{"compound": "AlCoNiAg", "space_group": "Pmmm", "method": "HSE03", "remark": "doubtful: it relaxed to a cell whose proportions differ from the given one's by over 8%; another spin order may be lower", "magnetic moment per formula unit [μB]": 1.80}
{"compound": "NiAs₂O₆", "space_group": "P3̄1m, #162", "method": "r²SCAN+rVV10", "magnetic moment per formula unit [μB]": 0.00}
{"compound": "Zn₆In₂AlAs₃Se₆", "space_group": "Imm2, #44", "method": "r²SCAN", "magnetic moment per formula unit [μB]": 0.00}
{"compound": "NaLi₂As", "space_group": "Fm3̄m, #225", "method": "r²SCAN", "magnetic moment per formula unit [μB]": 0.00}
{"compound": "AuNi2", "space_group": "I4/mmm", "method": "r²SCAN", "remark": "another spin order may be lower", "magnetic moment per formula unit [μB]": 1.31}
{"compound": "GaSiO3", "space_group": "P21", "method": "r²SCAN", "magnetic moment per formula unit [μB]": 0.00}
{"compound": "SrFeAl₂", "space_group": "P2₁/m, #11", "method": "r²SCAN", "magnetic moment per formula unit [μB]": 0.00}
{"compound": "NdSmO₃", "space_group": "Cm, #8", "method": "r²SCAN", "remark": "4f moments left out", "magnetic moment per formula unit [μB]": 0.00}
{"compound": "Ru₃S", "space_group": "P4/nmm, #129", "method": "r²SCAN+rVV10", "magnetic moment per formula unit [μB]": 0.00}
{"compound": "BaCuB₂O₅", "space_group": "C2, #5", "method": "HSEsol", "magnetic moment per formula unit [μB]": 1.00}
{"compound": "BaMg2Cl6", "space_group": "P-31m", "method": "r²SCAN+rVV10", "magnetic moment per formula unit [μB]": 0.00}
{"compound": "CsCl-type CoSi", "space_group": "Pm-3m", "method": "revPBE", "magnetic moment per formula unit [μB]": 0.62}